DFT results

DFT-LDA gives V2MnPd9 (space group No. 123) a theoretical electronic band gap of 0.00 eV.
DFT-LDA gives C2H12F6N2Si (space group C2/c) a theoretical electronic band gap of 6.86 eV.
AM05 gives BaYCu2Sn2 (space group No. 164) (on the lattice of BaYCu2Pb2) a theoretical electronic band gap of 0.00 eV.
vdW-DF3-opt2 gives Ta2B2As (space group No. 166) a theoretical electronic band gap of 0.00 eV.
rVV10 predicts that NbAlN2 (space group No. 156) has a theoretical electronic band gap of 0.00 eV.
HSE06 hybrid DFT predicts that CsKBa2Sb2 (space group No. 164) (1 + 1 superlattice) has a theoretical electronic band gap of 0.87 eV.
vdW-DF-C09 gives 15R-silicon carbide (+0.8% biaxial strain in the (11-20) plane) a theoretical electronic band gap of 1.80 eV. In experiments on unstrained SiC (15R, R3m), the band gap is 3.0 eV (indirect).
GGA-PBEsol predicts that InNbCN (space group P-6m2) has a theoretical electronic band gap of 0.00 eV.